Computed values

At the PET-MAD, on structures that it relaxed and DFT didn't level, the (110) facet of FeCo3Al2 (space group P4/mmm) (remark: on (110), next to Co and Fe) shows a barrier to splitting adsorbed N2 by a learned potential, which relaxed the structures of 0.59 eV and a transition-state energy for splitting N2 by a learned potential, which relaxed the structures of -0.316 eV.
At the r²SCAN+U level, LaCoSeO6 (space group P312) shows an electron Frohlich coupling of 3.15, an electron polaron binding of 173 meV, an electron polaron mass of 2.8 m_e, a hole Frohlich coupling of 4.66, a hole polaron binding of 263 meV and a hole polaron mass of 11 m_e.
According to PET-OMat-S (machine-learned potential), Co2PdSiO4 (space group Fmm2) has a volume of 12.2 Å³/atom.
At the CHGNet 0.3.0 (machine-learned potential) level, Na2Rh (space group Fm-3m) (at 1 GPa) shows a volume of 25.2 Å³/atom.
At the r2SCAN level, the (331) surface of MgTiNi2 (space group Fm-3m) (no spin) shows a work function of 3.96 eV.
At the r2SCAN level, Cu8SnS8 (space group P-4m2) (remark: metallic, and in good metals electrons carry most of the heat) shows a bulk over shear modulus of 3.15, a longitudinal sound speed of 4.97 km/s, a transverse sound speed of 2.35 km/s, a mean sound speed of 2.64 km/s, a Debye temperature of 302 K and a minimum lattice thermal conductivity of 0.79 W/(m K).
According to r2SCAN, SrPt2In3 (space group Cmcm) has a states at the Fermi level per eV per atom of its element (Sr 4d) of 0.31, a states at the Fermi level per eV per atom of its element (Pt 5d) of 0.26, a states at the Fermi level per eV per atom of its element (In 5s) of 0.048 and a states at the Fermi level per eV per atom of its element (In 5p) of 0.34.
At the r2SCAN level, Sc3Ga2Al (space group Cmmm) shows a unscreened plasma energy of free electrons of 3.56 eV, a least unscreened plasma energy over polarisations of 3.42 eV, a lowest plasmon of 14.44 eV, a plasmonic quality −ε1/ε2 at 633 nm of 0.07, a sunlight absorbed by an opaque piece of 42 % and a daylight through a 10 nm film of 18 %.